r²SCAN + spin-orbit coupling gives Ba2 Br1 H2 I1 O2 in P3m1 a r2SCAN gap with the coupling of 3.90 eV.
r²SCAN + spin-orbit coupling gives Hf1 Na2 Se3 in C2/m a r2SCAN gap with the coupling of 1.85 eV.
r²SCAN + spin-orbit coupling gives C2H5N3O4S2 in P212121 a r2SCAN gap with the coupling of 4.35 eV.
r²SCAN + spin-orbit coupling predicts that Bi1 La1 Na2 Se4 in P2/m has a r2SCAN gap with the coupling of 1.49 eV.
r²SCAN + spin-orbit coupling predicts that Al1 F6 In1 Tl2 in R-3 has a r2SCAN gap with the coupling of 2.89 eV.
r²SCAN + spin-orbit coupling gives RbBBr4 in Cmcm a r2SCAN gap with the coupling of 5.11 eV.
r²SCAN + spin-orbit coupling gives KGaAsH in P3m1 a r2SCAN gap with the coupling of 1.41 eV.
r²SCAN + spin-orbit coupling gives C16H2Br2F10N4 in P-1 a r2SCAN gap with the coupling of 2.10 eV.
r²SCAN + spin-orbit coupling gives C15H13AgN8O3 in P-1 a r2SCAN gap with the coupling of 2.66 eV.
r²SCAN + spin-orbit coupling gives RuAsP in Pmn21 a r2SCAN gap with the coupling of 0.58 eV. As measured, RuAsP (phase not stated) has an optical gap of 0.8 eV (298 K, approximate, sintered powder, diffuse reflectance).
r²SCAN + spin-orbit coupling predicts that Au1 Br1 S2 in C2221 has a r2SCAN gap with the coupling of 1.03 eV.
r²SCAN + spin-orbit coupling predicts that Cs3 H1 Te1 in Pm-3m has a r2SCAN gap with the coupling of 2.60 eV.
r²SCAN + spin-orbit coupling gives O4 Po1 Rb4 in P-1 a r2SCAN gap with the coupling of 2.51 eV.
r²SCAN + spin-orbit coupling predicts that Al2 As6 Ba5 in Pbam has a r2SCAN gap with the coupling of 0.36 eV.
r²SCAN + spin-orbit coupling predicts that LiSrIrH6 in F-43m has a r2SCAN gap with the coupling of 3.49 eV.
r²SCAN + spin-orbit coupling gives As1 La1 O3 in R-3m a r2SCAN gap with the coupling of 4.28 eV.
r²SCAN + spin-orbit coupling gives Ca1 O8 P2 Th1 in P-1 a r2SCAN gap with the coupling of 5.30 eV.